Simulation summary

CsLu7S11 in Cmce, No. 64 | rev-vdW-DF2 | volume of the conventional unit cell (152 atoms) 3768 Å³
C10H7F2N3O in P-1, No. 2 | r2SCAN+rVV10 | unit cell volume (Z = 2) 448.5 Å³
LaGaSe2 in Pm, No. 6 | r2SCAN+rVV10 | cell volume V (Z = 1) 98.36 Å³
YHfCu2Si4 in P4mm, No. 99 | PET-MAD-S 1.6 (machine-learned potential) | volume of the unit cell 131.3 Å³ | number of atoms in the cell 8